Formula  Functional  Remark  Result
Fdd2 Au2O3(010) on F-43m AlSb(110)  r2SCAN+rVV10 with HSE06 band edges  -  valence band lineup (Au2O3 measured from AlSb) -0.58 eV; conduction band lineup (Au2O3 measured from AlSb) 0.36 eV
P21/m Bi2In4S9(001) on Cmm2 V2MoO8(010)  r2SCAN+rVV10 with HSE06 band edges  -  valence band lineup (Bi2In4S9 measured from V2MoO8) 1.15 eV; conduction band lineup (Bi2In4S9 measured from V2MoO8) 1.51 eV
tetragonal Zr3GeO8 (001)/tetragonal XeIF7 (001)  r2SCAN+rVV10 with HSE06 band edges  -  valence band lineup (Zr3GeO8 measured from XeIF7) 2.24 eV; conduction band lineup (Zr3GeO8 measured from XeIF7) 3.26 eV
tetragonal CaO2 (001)/tetragonal ZnP2 (001)  r2SCAN+rVV10 with HSE06 band edges  -  valence band lineup (CaO2 measured from ZnP2) -1.67 eV; conduction band lineup (CaO2 measured from ZnP2) 1.31 eV
Fm-3m RbCl(100) on Imm2 SrSi6N8(100)  r2SCAN+rVV10 with HSE06 band edges  -  valence band lineup (RbCl measured from SrSi6N8) -2.16 eV; conduction band lineup (RbCl measured from SrSi6N8) -0.307 eV
chalcopyrite AgAlTe2 (110)/tetragonal CdZnTe2 (112) [zincblende (110)], coincidence cell 2  r2SCAN+rVV10 with HSE06 band edges  not checked against measurements  valence band lineup (AgAlTe2 measured from CdZnTe2) -0.07 eV; conduction band lineup (AgAlTe2 measured from CdZnTe2) 0.36 eV
tetragonal MgAs4 (103)/cubic Cu3VS4 (110)  r2SCAN+rVV10 with HSE06 band edges  -  valence band lineup (MgAs4 measured from Cu3VS4) 0.27 eV; conduction band lineup (MgAs4 measured from Cu3VS4) -0.33 eV
P63/mmc MoTe2(0001) on P4/nmm LiOH(001)  r2SCAN+rVV10 with HSE06 band edges  -  valence band lineup (MoTe2 measured from LiOH) 1.26 eV; conduction band lineup (MoTe2 measured from LiOH) -3.71 eV
cubic RbF (100)/orthorhombic RbO (011), coincidence cell 2  r2SCAN+rVV10 with HSE06 band edges  -  valence band lineup (RbF measured from RbO) -4.37 eV; conduction band lineup (RbF measured from RbO) -0.122 eV
orthorhombic NaAlF4 (010)/layered perovskite Ca3Ti2O7 (100)  r2SCAN+rVV10 with HSE06 band edges  -  valence band lineup (NaAlF4 measured from Ca3Ti2O7) -4.56 eV; conduction band lineup (NaAlF4 measured from Ca3Ti2O7) 0.70 eV
tetragonal BaTiO3 (110)/cubic InSb (110)  r2SCAN+rVV10 with HSE06 band edges  -  valence band lineup (BaTiO3 measured from InSb) -2.61 eV; conduction band lineup (BaTiO3 measured from InSb) 0.584 eV
Fm-3m MnSe(100) on Fm-3m MnS(100)  r2SCAN+rVV10 with HSE06 band edges  -  valence band lineup (MnSe measured from MnS) 0.709 eV; conduction band lineup (MnSe measured from MnS) 0.0864 eV